cubic perovskite NaTaO₃ by r2SCAN meta-GGA => occupation n_5d per Ta atom 2.3, centre of gravity of the occupied Ta 5d states with respect to the top of the valence band -3.91 eV, occupation n_2p per O atom 5.0, centre of gravity of the occupied O 2p states with respect to the top of the valence band -2.44 eV
Sn2SbCl7 (C2/c) by r²SCAN+rVV10 => occupation n_3p per Cl atom 5.4, centre of gravity of the occupied Cl 3p states with respect to the top of the valence band -2.14 eV
Ag₂ZnScF₇ (Imm2, no. 44) by r2SCAN meta-GGA => occupation n_4d per Ag atom 10, centre of gravity of the occupied Ag 4d states with respect to the top of the valence band -0.89 eV, occupation n_3d per Zn atom 10, centre of gravity of the occupied Zn 3d states with respect to the top of the valence band -3.83 eV, occupation n_3d per Sc atom 1.0, centre of gravity of the occupied Sc 3d states with respect to the top of the valence band -4.75 eV
Sr₂Rh₂CuGe₃ (Amm2, no. 38) by r2SCAN meta-GGA => occupation n_4d per Rh atom 8.4, E_F-referenced center of mass of the occupied Rh 4d partial DOS -2.89 eV, occupation n_3d per Cu atom 9.8, E_F-referenced center of mass of the occupied Cu 3d partial DOS -3.19 eV, occupation n_4s per Ge atom 1.5, E_F-referenced center of mass of the occupied Ge 4s partial DOS -8.91 eV
Mn₂FeAl₃ (P4/mmm, no. 123) by r2SCAN meta-GGA => occupation n_3d per Mn atom 5.9, E_F-referenced center of mass of the occupied Mn 3d partial DOS -2.36 eV, occupation n_3d per Fe atom 6.8, E_F-referenced center of mass of the occupied Fe 3d partial DOS -2.91 eV, occupation n_3p per Al atom 2.5, E_F-referenced center of mass of the occupied Al 3p partial DOS -4.01 eV
(NH₄)₂BeF₄ (Pnma, no. 62) by r²SCAN+rVV10 => occupation n_2p per N atom 4.2, centre of gravity of the occupied N 2p states with respect to the top of the valence band -5.19 eV, occupation n_1s per H atom 0.4, centre of gravity of the occupied H 1s states with respect to the top of the valence band -5.28 eV, occupation n_2p per F atom 5.7, centre of gravity of the occupied F 2p states with respect to the top of the valence band -1.03 eV
CaP (P6̄m2, no. 187) by r2SCAN meta-GGA => occupation n_3p per P atom 4.5, centre of gravity of the occupied P 3p states with respect to the top of the valence band -2.41 eV
RbErBeSe₃ (Cmcm, no. 63) by r²SCAN+rVV10 => occupation n_4p per Rb atom 6.0, centre of gravity of the occupied Rb 4p states with respect to the top of the valence band -10.49 eV, occupation n_5d per Er atom 1.8, occupation n_4p per Se atom 4.7, centre of gravity of the occupied Se 4p states with respect to the top of the valence band -1.97 eV
Na₂UNpO₆ (P2₁/c, no. 14) by r²SCAN+U => occupation n_5f per Np atom 3.6, centre of gravity of the occupied Np 5f states with respect to the top of the valence band -1.67 eV, occupation n_2p per O atom 4.7, centre of gravity of the occupied O 2p states with respect to the top of the valence band -2.94 eV
Sc₆Ni₂Ge (Immm, no. 71) by r2SCAN meta-GGA => occupation n_3d per Sc atom 1.9, E_F-referenced center of mass of the occupied Sc 3d partial DOS -1.58 eV, occupation n_3d per Ni atom 8.8, E_F-referenced center of mass of the occupied Ni 3d partial DOS -2.43 eV, occupation n_4s per Ge atom 1.5, E_F-referenced center of mass of the occupied Ge 4s partial DOS -8.93 eV
Ca₂Au₅Al₂ (P4/mmm, no. 123) by r2SCAN meta-GGA => occupation n_5d per Au atom 9.7, E_F-referenced center of mass of the occupied Au 5d partial DOS -4.96 eV, occupation n_3p per Al atom 2.7, E_F-referenced center of mass of the occupied Al 3p partial DOS -3.38 eV
La₈MgGa₂ (Immm, no. 71) by r2SCAN meta-GGA => occupation n_5d per La atom 2.4, E_F-referenced center of mass of the occupied La 5d partial DOS -1.11 eV, occupation n_4f per La atom 0.1, E_F-referenced center of mass of the occupied La 4f partial DOS -0.76 eV, occupation n_4s per Ga atom 1.2, E_F-referenced center of mass of the occupied Ga 4s partial DOS -5.88 eV
Na₃ZrF₇ (Cm, no. 8) by r2SCAN meta-GGA => occupation n_4d per Zr atom 1.5, centre of gravity of the occupied Zr 4d states with respect to the top of the valence band -2.70 eV, occupation n_2p per F atom 5.7, centre of gravity of the occupied F 2p states with respect to the top of the valence band -1.48 eV
Zr₆RhGe₂ (P6̄2m, no. 189) by r2SCAN meta-GGA => occupation n_4d per Zr atom 3.0, E_F-referenced center of mass of the occupied Zr 4d partial DOS -1.63 eV, occupation n_4d per Rh atom 8.2, E_F-referenced center of mass of the occupied Rh 4d partial DOS -3.32 eV, occupation n_4s per Ge atom 1.4, E_F-referenced center of mass of the occupied Ge 4s partial DOS -8.70 eV
La₅Sn₃Cl (P6₃/mcm, no. 193) by r2SCAN meta-GGA => occupation n_5d per La atom 2.0, E_F-referenced center of mass of the occupied La 5d partial DOS -1.80 eV, occupation n_4f per La atom 0.1, E_F-referenced center of mass of the occupied La 4f partial DOS -1.26 eV, occupation n_5s per Sn atom 1.4, E_F-referenced center of mass of the occupied Sn 5s partial DOS -6.85 eV
CaPt₃Ge₂ (P6/mmm, no. 191) by r2SCAN meta-GGA => occupation n_5d per Pt atom 9.0, E_F-referenced center of mass of the occupied Pt 5d partial DOS -4.03 eV, occupation n_4s per Ge atom 1.5, E_F-referenced center of mass of the occupied Ge 4s partial DOS -9.85 eV, occupation n_4p per Ge atom 3.0, E_F-referenced center of mass of the occupied Ge 4p partial DOS -4.71 eV
NH₄Li(H₂PO₄)₂ (P2₁/c, no. 14) by r²SCAN+rVV10 => occupation n_3p per P atom 1.1, centre of gravity of the occupied P 3p states with respect to the top of the valence band -4.98 eV, occupation n_2p per O atom 5.0, centre of gravity of the occupied O 2p states with respect to the top of the valence band -2.68 eV, occupation n_2p per N atom 4.2, centre of gravity of the occupied N 2p states with respect to the top of the valence band -6.42 eV
La₃Ni₈Ag (R3m, no. 160) by r2SCAN meta-GGA => occupation n_5d per La atom 2.7, E_F-referenced center of mass of the occupied La 5d partial DOS -2.76 eV, occupation n_4f per La atom 0.3, E_F-referenced center of mass of the occupied La 4f partial DOS -1.82 eV, occupation n_3d per Ni atom 8.9, E_F-referenced center of mass of the occupied Ni 3d partial DOS -1.71 eV
Ba₄ScIr₃O₁₂ (R3̄m, no. 166) by r2SCAN meta-GGA => occupation n_2p per O atom 5.0, E_F-referenced center of mass of the occupied O 2p partial DOS -3.82 eV
KGeWO₅ (C2/c, no. 15) by r²SCAN+U => occupation n_5d per W atom 3.2, centre of gravity of the occupied W 5d states with respect to the top of the valence band -5.16 eV, occupation n_2p per O atom 5.0, centre of gravity of the occupied O 2p states with respect to the top of the valence band -4.28 eV
ScMgAl2 (Cmcm) by r2SCAN meta-GGA => occupation n_3d per Sc atom 2.2, E_F-referenced center of mass of the occupied Sc 3d partial DOS -1.61 eV, occupation n_3p per Al atom 2.6, E_F-referenced center of mass of the occupied Al 3p partial DOS -2.84 eV
HfCuGe (I4/mmm, no. 139) by r2SCAN meta-GGA => occupation n_4p per Ge atom 3.2, E_F-referenced center of mass of the occupied Ge 4p partial DOS -3.53 eV
Ti₂NiSb (P2₁/m, no. 11) by r2SCAN meta-GGA => occupation n_3d per Ti atom 3.0, E_F-referenced center of mass of the occupied Ti 3d partial DOS -1.79 eV, occupation n_3d per Ni atom 8.8, E_F-referenced center of mass of the occupied Ni 3d partial DOS -2.59 eV, occupation n_5s per Sb atom 1.6, E_F-referenced center of mass of the occupied Sb 5s partial DOS -10.49 eV
La2Ga3Sn3 (Pmmm) by r2SCAN meta-GGA => occupation n_5d per La atom 2.4, E_F-referenced center of mass of the occupied La 5d partial DOS -2.56 eV, occupation n_4f per La atom 0.2, E_F-referenced center of mass of the occupied La 4f partial DOS -1.29 eV, occupation n_4s per Ga atom 1.3, E_F-referenced center of mass of the occupied Ga 4s partial DOS -5.44 eV
CoFeCrO4 (P4122) by r²SCAN+U => occupation n_2p per O atom 5.2, centre of gravity of the occupied O 2p states with respect to the top of the valence band -3.81 eV
AcBrClF (R3m) by r²SCAN+rVV10 => occupation n_3p per Cl atom 5.3, centre of gravity of the occupied Cl 3p states with respect to the top of the valence band -1.52 eV, occupation n_2p per F atom 5.4, centre of gravity of the occupied F 2p states with respect to the top of the valence band -3.99 eV
Ba₂Au₃In₄Ge (P4̄m2, no. 115) by r2SCAN meta-GGA => occupation n_5p per In atom 2.3, E_F-referenced center of mass of the occupied In 5p partial DOS -2.77 eV, occupation n_4s per Ge atom 1.5, E_F-referenced center of mass of the occupied Ge 4s partial DOS -8.08 eV, occupation n_4p per Ge atom 3.0, E_F-referenced center of mass of the occupied Ge 4p partial DOS -2.82 eV
SrNiBN (P4/nmm, no. 129) by r2SCAN meta-GGA => occupation n_3d per Ni atom 8.9, E_F-referenced center of mass of the occupied Ni 3d partial DOS -2.26 eV, occupation n_2p per B atom 2.2, E_F-referenced center of mass of the occupied B 2p partial DOS -4.83 eV, occupation n_2p per N atom 4.4, E_F-referenced center of mass of the occupied N 2p partial DOS -4.01 eV
RuRh2Pt (P4/mmm) by r2SCAN meta-GGA => occupation n_4d per Ru atom 7.1, E_F-referenced center of mass of the occupied Ru 4d partial DOS -3.29 eV, occupation n_4d per Rh atom 8.1, E_F-referenced center of mass of the occupied Rh 4d partial DOS -3.07 eV, occupation n_5d per Pt atom 8.9, E_F-referenced center of mass of the occupied Pt 5d partial DOS -3.65 eV
YZr₂Fe₉ (R3̄m, no. 166) by r2SCAN meta-GGA => occupation n_4d per Y atom 2.4, E_F-referenced center of mass of the occupied Y 4d partial DOS -2.29 eV, occupation n_4d per Zr atom 3.1, E_F-referenced center of mass of the occupied Zr 4d partial DOS -2.18 eV, occupation n_3d per Fe atom 6.8, E_F-referenced center of mass of the occupied Fe 3d partial DOS -2.35 eV
Ca₂Cu₃AgAl₄ (P4̄m2, no. 115) by r2SCAN meta-GGA => occupation n_3d per Cu atom 9.7, E_F-referenced center of mass of the occupied Cu 3d partial DOS -3.42 eV, occupation n_4d per Ag atom 9.7, E_F-referenced center of mass of the occupied Ag 4d partial DOS -5.74 eV, occupation n_3p per Al atom 2.7, E_F-referenced center of mass of the occupied Al 3p partial DOS -2.57 eV
LaSnSi (Cmcm, no. 63) by r2SCAN meta-GGA => occupation n_5d per La atom 2.2, E_F-referenced center of mass of the occupied La 5d partial DOS -1.97 eV, occupation n_4f per La atom 0.1, E_F-referenced center of mass of the occupied La 4f partial DOS -1.42 eV, occupation n_5s per Sn atom 1.4, E_F-referenced center of mass of the occupied Sn 5s partial DOS -6.89 eV